1. PbHg2CdF8 (I-4m2): r2SCAN meta-GGA valence-band separation Ev1 − Ev2 1.17 eV